{"compound": "Y4CuZn2Ga", "space_group": "R-3m", "method": "r2SCAN meta-GGA", "4s orbital population per Ga atom (occupied states)": 1.2, "DOS-weighted average of E − EF over occupied Ga 4s states [eV]": -6.35, "4p orbital population per Ga atom (occupied states)": 2.7, "DOS-weighted average of E − EF over occupied Ga 4p states [eV]": -1.88}
{"compound": "Nb₄Bi₅AgO₁₈", "space_group": "Cm", "method": "r2SCAN+rVV10", "net magnetic moment μ [Bohr magnetons per atom]": 0.00}
{"compound": "InLaGe", "space_group": "P3m1", "method": "HSE06 hybrid DFT", "calculated energy gap [eV]": 0.00}
{"compound": "amorphous Ge0.6Ti0.4O2 on GaN", "method": "r2SCAN with hybrid band edges", "remark": "a learned potential made the glass", "barrier height for holes going from the semiconductor to the insulator [eV]": 1.948}